DFT results

PBEsol+DMFT gives NbO [Pm-3m, #221] an electronic heat capacity coefficient of 2.642 mJ/(mol K²). In the lab, it shows a Sommerfeld coefficient of 2.48 mJ/(mol K²) (ordered defect NaCl).
PBEsol+DMFT predicts that PtPd3Ni4 [I4/mmm, #139] has an electronic heat capacity coefficient of 87.20 mJ/(mol K²).